Calculations on LaMg2Pd2Ga2 (R-3m) with r²SCAN yield a n(Ga 4s) per atom summed over filled states of 1.3, an occupied Ga 4s band centre relative to EF of -6.44 eV, a n(Ga 4p) per atom summed over filled states of 2.6 and an occupied Ga 4p band centre relative to EF of -2.33 eV.
Calculations on Mg5Pt6Ag (Immm) with r²SCAN yield a ρλ figure of merit along the worst transport axis of 12.7 ×10⁻¹⁶ Ω m².
Calculations on Heusler TiCu2Al with vdW-DF3-opt2 yield a lowest optical phonon frequency at Γ (imaginary shown as negative) of 143.8 cm-1.
Calculations on Mg14CoAlO16 (Pmmm) with HSE06 yield a magnitude of the largest Co magnetic moment within atomic spheres of 1.81 Bohr magnetons.
Calculations on Tl2AgUS4 (P2/m) with r2SCAN+rVV10 yield a nearest-neighbour U–S distance of 2.54 Å, a nearest-neighbour Ag–S distance of 2.66 Å and a nearest-neighbour Tl–S distance of 3.11 Å.
Calculations on YAsO3 (R3m) (T/K = 600) with r²SCAN yield a lattice thermal conductivity of 3.7 W/mK, a lattice thermal conductivity κl in the absence of isotopic disorder of 3.7 W/mK, a lattice thermal conductivity κL for 100 nm grains of 2.7 W/mK, a phononic thermal diffusivity of 1.7 mm²/s, a volumetric heat capacity at constant volume of 2.22 MJ/(m³ K) and a heat-capacity-weighted anharmonic phonon linewidth as a percentage of frequency of 5.1.
Calculations on YSc (P-3m1) with r²SCAN yield a site-resolved magnetic moment (Y) of 0.36 Bohr magnetons and a site-resolved magnetic moment (Sc) of 0.44 Bohr magnetons.
Calculations on Sc2IrGa2 (P4/mbm) with r²SCAN yield a DOS at EF with SOC of 0.50 per eV per atom.
With HSEsol, we obtain for Na3Sn2ClF6 (R-3c) a theoretical smallest direct band-gap energy Eg,dir of 4.38 eV.
Calculations on GeAs4Se7 (P-3m1) with HSE06 with spin–orbit coupling yield an intrinsic thermopower at 600 K of -220 μV/K and an intrinsic thermopower at 900 K of -141 μV/K.
Calculations on SrPd5Ag7 (Imm2) with r²SCAN yield a volume of 18.1 Å³/atom.
With LDA, we obtain for ordered Sn0.8Ge0.2Te(100) (I4) (4.9 Å thick film) (remark: doubtful: it includes the strain energy of another functional's geometry) a γ_surf of 0.39 J/m2.
Calculations on Ta2Fe3Mn (R-3m) with HSE06 yield a theoretical VBM–CBM gap of 0.00 eV.
Calculations on Cu3Au(111)/diamond-type C(110) with r2SCAN+rVV10 (remark: this method failed its lab check) yield a reversible work per unit area to separate the interface into two free surfaces of 2.69 J/m2 and a work of adhesion (limited to the metal's work of cohesion) of 2.69 J/m2.
Calculations on Ti3Rh12Sn (P4/mmm) with r²SCAN yield a n(Ti 3d) per atom summed over filled states of 2.7, an occupied Ti 3d band centre relative to EF of -2.39 eV, a n(Rh 4d) per atom summed over filled states of 8.2, an occupied Rh 4d band centre relative to EF of -2.77 eV, a n(Sn 5s) per atom summed over filled states of 1.4 and an occupied Sn 5s band centre relative to EF of -8.05 eV.
With r²SCAN, we obtain for Mn4Ru2Al3Ga3 (I4/mmm) (remark: doubtful: the cell and its end members may not have kept one structure) an alloy formation enthalpy from the P4/mmm parent compounds Mn2RuAl3 and Mn2RuGa3 of 6.329 meV per atom.
With r2SCAN+rVV10 with HSE06 band edges, we obtain for tetragonal HfO2(101) contacted by cubic DyH2(111) (remark: this method failed a lab check: a barrier's change between two metals on one substrate; 4f levels left out) a Schottky barrier Φn of 1.51 eV and a Schottky barrier Φp of 4.80 eV.
With r²SCAN, we obtain for FeRh4Zn3 (Pmmm) a main component Vzz of the EFG tensor at Fe of 1.47 ×10²¹ V/m² and a quadrupole asymmetry parameter for iron of 0.17.
Calculations on Co2Mn3Cr(PO4)6 (P1) with r2SCAN+U shifted to the HSE06 gap yield a long-wavelength limit of the optical refractive index n∞ of 1.94, an ion-clamped dielectric constant of 3.78, a real refractive index (589 nm) of 2.13, a Δn (long-wavelength limit) of 0.057, a Δn at 589 nm of 0.140 and a threshold energy for direct absorption of 1 per micrometer of 2.26 eV.
Calculations on Ca7Cu17O24 (Pmm2) with r2SCAN+U yield a volume of 11.8 Å³/atom.
With HSE06, we obtain for Bi2MgPdO6 (P21/c) a theoretical smallest direct band-gap energy Eg,dir of 2.21 eV, a theoretical band gap with SOC of 2.06 eV and a theoretical lowest direct bandgap including spin-orbit interaction of 2.14 eV.
Calculations on ordered Sn0.2Si0.8C (I-4m2) with r²SCAN yield a ΘD (elastic) of 917.1 K.
With r2SCAN+rVV10 with HSE06 band edges, we obtain for a film of tetragonal RbAgO(110) on triclinic HfZrO4(001) [baddeleyite (001)] a ΔEv (film relative to the substrate) of 0.58 eV and a ΔEc (film relative to the substrate) of -1.90 eV.
Calculations on KCu(CO3)F (Pmc21) with r²SCAN yield an average electron effective mass of 5.90 m_e.
With r2SCAN+rVV10 with HSE06 band edges, we obtain for a N-for-S substitution (NS) in MgHg2S3 (Imm2) (Wyckoff position 2b at (0, 0.5, 0.27), most favourable chemical potential limit for the defect) (remark: further charges may be stable) a charge-state +3 formation energy (EF at the VB maximum) of 2.64 eV, a charge-state +2 formation energy (EF at the VB maximum) of 2.97 eV, a charge-state +1 formation energy (EF at the VB maximum) of 3.47 eV and a charge-state -1 formation energy (EF at the VB maximum) of 4.32 eV.
Calculations on Mn3RhAl4 (P2/m) with r²SCAN yield a main component Vzz of the EFG tensor at Rh of -3.80 ×10²¹ V/m² and a quadrupole asymmetry parameter for rhodium of 0.93.
With HSE06, we obtain for C4H6N8O4 (Fdd2) a theoretical smallest direct band-gap energy Eg,dir of 4.58 eV and a theoretical band gap with SOC of 4.53 eV.
Calculations on C4H5NO3 (P212121) (at 2 GPa) with r2SCANh yield a theoretical VBM–CBM gap of 5.45 eV.
With r²SCAN, we obtain for KSr2IO6 (P21/c) an E_above_hull of 0.0 meV per atom, a cohesive energy of the solid of 4.21 eV per atom, a density of 4.74 g/cm³ and a ΔHf (incl. SOC) of -1.926 eV per atom.
With HSE06, we obtain for LaGe2 (R-3m) (remark: doubtful: it includes the strain energy of another functional's geometry) an E_form of -0.64 eV per atom.
Calculations on MnCoAs6 (C2/m) with r²SCAN yield a magnetization M of 0.00 Bohr magnetons per atom.
With r²SCAN, we obtain for WCrB2 (Amm2) a ρλ figure of merit along the worst transport axis of 16.0 ×10⁻¹⁶ Ω m².